Computed values

Co₂HfNb₂Si₄Ti (space group Cm) by r2SCAN+rVV10 → unit cell volume 283.9 Å³, number of formula units Z 2, volume per atom 14.19 Å³
Ag3PS4 (space group I-42m) by DFT (r2SCAN) → volume of the conventional unit cell (16 atoms) 347.4 Å³
F₃Y (space group P6₃/mmc) by hybrid DFT (HSE06) → volume of the unit cell 92.77 Å³, number of formula units Z 2
Ga2Al2SbAs3 (space group P-4m2) by PET-OMAD-S (machine-learned potential) → cell volume V 194.4 Å³, number of atoms in the cell 8